Calculated properties

According to DFT (r2SCAN), β-Rb₂CO₃ [#62] (remark: has imaginary modes) has a wavenumber of the most imaginary phonon mode of -25 cm⁻¹, a maximum phonon wavenumber of 1498 cm⁻¹ and a highest long-wavelength LO phonon frequency ωLO of 1498 cm⁻¹.